Computed values

1. orthorhombic PdAsS (space group Pca21): DFT (r2SCAN) real part of the dielectric constant at a wavelength of 633 nm 3.4, imaginary relative permittivity (2nk) at 633 nm 19
2. monoclinic Ti2Pd2Cu3 (space group C2/m): DFT (r2SCAN) real part of the dielectric constant at a wavelength of 633 nm 7.2, imaginary relative permittivity (2nk) at 633 nm 22
3. rhombohedral YAuAl4Si2 (space group R-3m): DFT (r2SCAN) real part of the dielectric constant at a wavelength of 633 nm 14, imaginary relative permittivity (2nk) at 633 nm 20
4. hexagonal Y3Ag2In3 (space group P-62m): DFT (r2SCAN) real part of the dielectric constant at a wavelength of 633 nm -6.4, imaginary relative permittivity (2nk) at 633 nm 14
5. rhombohedral Ca4Zn2In (space group R-3m): DFT (r2SCAN) real part of the dielectric constant at a wavelength of 633 nm -7.5, imaginary relative permittivity (2nk) at 633 nm 7.7
6. orthorhombic CaYZn3 (space group Cmcm): DFT (r2SCAN) real part of the dielectric constant at a wavelength of 633 nm -12, imaginary relative permittivity (2nk) at 633 nm 9.9
7. orthorhombic Li2Nd2Si3 (space group Cmcm): DFT (r2SCAN) real part of the dielectric constant at a wavelength of 633 nm 8.4, imaginary relative permittivity (2nk) at 633 nm 23
8. tetragonal Ni2PtZn (space group I-4m2): DFT (r2SCAN) real part of the dielectric constant at a wavelength of 633 nm -11, imaginary relative permittivity (2nk) at 633 nm 28